Calculated properties

- Au(SeO3)Cl [P-1], Co on Au's site, site 2i at 0.0 0.58 0.19, in equilibrium with the phases into which the crystal would decompose: r²SCAN+rVV10 with HSE06 band edges formation energy at the VBM for charge state +1 0.43 eV, formation energy at the VBM for charge state 0 0.99 eV, formation energy at the VBM for charge state -1 3.32 eV
- BiSiTe3 [P-31m], Br on Te's site, in the growth that favours it most: r²SCAN+rVV10 with HSE06 band edges formation energy at the VBM for charge state +1 0.14 eV, formation energy at the VBM for charge state -1 1.82 eV
- Ga1 O5 Sc1 Sr2 [Ima2], V_Sr, Δμ at the growth limit of lowest defect ΔHf: r²SCAN with HSE06 band edges (remark: further charges may be stable) formation energy at the VBM for charge state +2 3.72 eV, formation energy at the VBM for charge state 0 4.09 eV, formation energy at the VBM for charge state -1 4.34 eV, formation energy at the VBM for charge state -2 5.40 eV
- cubic Sc2O3 [Ia-3], Si on O's site, in the growth that favours it most: r²SCAN with HSE06 band edges (remark: further charges may be stable) formation energy at the VBM for charge state +4 -9.63 eV, formation energy at the VBM for charge state +3 -6.10 eV, formation energy at the VBM for charge state +2 -2.37 eV, formation energy at the VBM for charge state +1 1.47 eV, formation energy at the VBM for charge state 0 4.90 eV, formation energy at the VBM for charge state -1 9.54 eV
- Na14Mg2Te9 [P-3], Sb on Te's site, site 6g at 0.05 0.69 0.66, in the growth that favours it most: r²SCAN+rVV10 with HSE06 band edges formation energy at the VBM for charge state +3 0.19 eV, formation energy at the VBM for charge state +2 0.53 eV, formation energy at the VBM for charge state +1 0.66 eV, formation energy at the VBM for charge state 0 1.26 eV, formation energy at the VBM for charge state -1 2.80 eV
- Be1 Cd1 Se2 [Pna21], Be_i, Δμ at the growth limit of lowest defect ΔHf: r²SCAN with HSE06 band edges (remark: further charges may be stable) formation energy at the VBM for charge state +2 -0.55 eV, formation energy at the VBM for charge state +1 1.25 eV, formation energy at the VBM for charge state 0 3.84 eV, formation energy at the VBM for charge state -1 6.35 eV, formation energy at the VBM for charge state -2 9.28 eV, formation energy at the VBM for charge state -3 12.94 eV
- 15R-SiC [R3m], B_C, under growth conditions most conducive to the defect, on the 3a site at (0, 0, 0.05): r²SCAN with HSE06 band edges (remark: further charges may be stable) formation energy at the VBM for charge state 0 1.97 eV, formation energy at the VBM for charge state -1 2.89 eV
- In2 O3 [Pbcn], Mg_In, Δμ at the growth limit of lowest defect ΔHf: r²SCAN with HSE06 band edges formation energy at the VBM for charge state +3 1.56 eV, formation energy at the VBM for charge state 0 1.93 eV, formation energy at the VBM for charge state -1 2.93 eV
- Li4 O5 W1 [P-1], C_O, 2i, frac. coords. 0.37 0.18 0.96, growth conditions minimizing the defect's E_form: r²SCAN with HSE06 band edges (remark: further charges may be stable) formation energy at the VBM for charge state -2 10.37 eV
- Ag2 O3 Si1 [P212121], Cl_O, 4a site at x = 0.1, y = 0.94, z = 0.96, in equilibrium with the competing phases the host would decompose into: r²SCAN with HSE06 band edges formation energy at the VBM for charge state +1 1.48 eV, formation energy at the VBM for charge state 0 3.40 eV, formation energy at the VBM for charge state -1 5.89 eV
- O3 Pb1 Ti1 [C2/c], V_Ti, Wyck. 4e, frac. coords 0 0.7 0.25, defect's lowest-energy growth limit: r²SCAN with HSE06 band edges formation energy at the VBM for charge state +1 2.93 eV, formation energy at the VBM for charge state 0 3.60 eV, formation energy at the VBM for charge state -1 4.93 eV, formation energy at the VBM for charge state -2 6.36 eV, formation energy at the VBM for charge state -4 9.27 eV
- Al2 C1 S1 [I-42d], Co_Al, Δμ at the growth limit of lowest defect ΔHf: r²SCAN with HSE06 band edges formation energy at the VBM for charge state +3 2.40 eV, formation energy at the VBM for charge state +2 2.08 eV, formation energy at the VBM for charge state +1 2.31 eV, formation energy at the VBM for charge state 0 3.08 eV, formation energy at the VBM for charge state -1 4.83 eV, formation energy at the VBM for charge state -2 8.12 eV
- BaZn2(AsO4)2 [P21/c], As vacancy, site 4e at 0.06 0.09 0.74, in the growth that favours it most: r²SCAN with HSE06 band edges formation energy at the VBM for charge state +3 2.06 eV, formation energy at the VBM for charge state +2 2.10 eV, formation energy at the VBM for charge state +1 3.86 eV, formation energy at the VBM for charge state 0 6.29 eV, formation energy at the VBM for charge state -1 9.20 eV, formation energy at the VBM for charge state -2 12.52 eV
- Ca1 O8 Te1 Zr2 [Cmmm], Ni_Zr, Δμ at the growth limit of lowest defect ΔHf: r²SCAN with HSE06 band edges formation energy at the VBM for charge state -1 4.26 eV, formation energy at the VBM for charge state -2 6.15 eV, formation energy at the VBM for charge state -3 10.05 eV
- Al8 As7 Sb1 [F-43m], O_As, 24g site at (0.5, 0.25, 0.25), under growth conditions most favorable to the defect: r²SCAN with HSE06 band edges (remark: further charges may be stable) formation energy at the VBM for charge state +1 1.99 eV, formation energy at the VBM for charge state 0 2.91 eV, formation energy at the VBM for charge state -1 3.82 eV
- MgGa2SiAs4 [I-42m], Ga on Mg's site, in the growth that favours it most: r²SCAN with HSE06 band edges formation energy at the VBM for charge state +1 -0.66 eV, formation energy at the VBM for charge state 0 0.88 eV